Computed values

When NiFe2Ta6 (I4/mcm, no. 140) is calculated with DFT (r2SCAN), the conventional cell volume (Z = 4) is 558.7 Å³ and the volume per atom is 15.52 Å³. We ran DFT (PBEsol) on half-Heusler RuZrSb and found that its cell volume (12 atoms) is 246.4 Å³.